DFT results

With DFT (r2SCAN), we obtain for AgAuP3 (C2/m) (at 300 K) a frequency below which heat is carried in 100 nm grains (50%) of 84 cm-1 and a frequency below which heat is carried in 100 nm grains (90%) of 207 cm-1.
With DFT (r2SCAN), we obtain for orthorhombic magnesium iridium silicide (MgIrSi<sub>2</sub>) (#63) a mean Bader charge (Mg) of 1.63 e, a mean Bader charge (Ir) of -2.41 e and a mean Bader charge (Si) of 0.39 e.
Calculations on orthorhombic lanthanum chromium selenide (LaCrSe<sub>3</sub>) (#62) with DFT (r2SCAN) yield a bulk over shear modulus of 1.82, a longitudinal sound speed of 4.57 km/s, a transverse sound speed of 2.58 km/s, a mean sound speed of 2.87 km/s, a Debye temperature of 301 K and a minimum lattice thermal conductivity of 0.67 W/(m K).
Calculations on tetragonal K<sub>5</sub>AgO<sub>2</sub>Se (#123) (in the K<sub>5</sub>AgO<sub>2</sub>Po lattice) with AM05 (remark: doubtful) yield a hole mass (harmonic mean over directions) of 2.298 m_e.